Simulation summary

Crystal, System, Theory, Remark, Result
O0.6667Si0.3333 glass, Si-site Ca (Ca(Si)), HSE06, this method failed its lab check; a learned potential made the glass; HSE06 spreads holes too much in silica, standard deviation over sites of the 0/-1 transition level above the valence band edge 0.59 eV; standard deviation over sites of the -1/-2 transition level above the valence band edge 0.31 eV; standard deviation over sites of the 0/-2 transition level above the valence band edge 0.42 eV
O0.6364Zr0.1818Al0.1818 glass, interstitial Co atom (Co(i)), HSE06, this method failed its lab check; a learned potential made the glass, standard deviation over sites of the +3/+2 transition level above the valence band edge 0.45 eV; standard deviation over sites of the +2/+1 transition level above the valence band edge 0.45 eV; standard deviation over sites of the +1/0 transition level above the valence band edge 0.29 eV
amorphous HfO2, Br on O's site, HSE06, this method failed its lab check; a learned potential made the glass; the carrier often lies away from the defect, standard deviation over sites of the +1/0 transition level above the valence band edge 0.22 eV; standard deviation over sites of the 0/-1 transition level above the valence band edge 0.39 eV; standard deviation over sites of the +1/-1 transition level above the valence band edge 0.24 eV
O0.4545Si0.3636N0.1818 glass, Si-site Ni (Ni(Si)), HSE06, this method failed its lab check in oxides; a learned potential made the glass; HSE06 spreads holes too much in silica; the carrier often lies away from the defect, standard deviation over sites of the +1/0 transition level above the valence band edge 0.38 eV